intermetallic Ti2MoRu (No. 225) by r²SCAN, for the best-conducting or the mean polarisation → first plasmon energy Ep (best-conducting or mean polarisation) 10.85 eV
Cu2HgHfS4 (copper mercury hafnium sulfide) (No. 121) by DFT-PBEsol (remark: doubtful) → ε(0) 14.5
AuGa5 (I4/mcm), wavelength: 633, thickness: 10 by PBEsol, for the best-conducting or the mean polarisation → first plasmon energy Ep (best-conducting or mean polarisation) 14.05 eV
Li (No. 225) by DFT-PBEsol → ρ(300 K) 9.8 micro-ohm cm; vs experimental value: Li (Im-3m): resistivity 8.55 μΩ cm (DC)
intermetallic WNiIr (No. 40) by DFT-r2SCAN → magnetization M 0.00 μB/atom
ZrSi2 (zirconium silicide) (No. 70) by DFT-PBE → formation enthalpy -0.57 eV/atom; vs experimental value: ZrSi2 (orthorhombic, Cmcm): formation enthalpy -151.1 kJ/mol
6R-TaSe2 (No. 160) by r²SCAN+rVV10 → maximum local magnetic moment 0.35 μB, spontaneous magnetization 0.06 T, magnitude of the spin polarisation P at the Fermi energy 26 %, energetic preference for ferromagnetism over the lowest-lying alternative ordering 5 meV per magnetic atom
Y3Ru3SiAs2 (No. 189) by DFT-r2SCAN → decomposition energy (negative if stable) 49 meV per atom, DOS at the Fermi level 0.21 per eV per atom
antifluorite Li2Te (Fm-3m) by PET-OMAD-S (machine-learned potential) → lowest ω_opt(Γ) (< 0 if imaginary) 252.5 cm-1
PbMg(CO3)2 (No. 148) by DFT-HSE06 → computed minimum direct energy gap 5.95 eV
La2NBr (No. 194) by PBEsol with the coupling to phonons → linear specific heat coefficient 2.38 mJ/(mol K²)
Li3PS4 (No. 121) by DFT-PBE → density 1.886 g/cm³, mean distance to the closest neighbouring atom 2.211 Å, unit-cell parameter a 5.580 Å, lattice constant c 10.18 Å, mean S–neighbor distance (4 nearest neighbors) 2.360 Å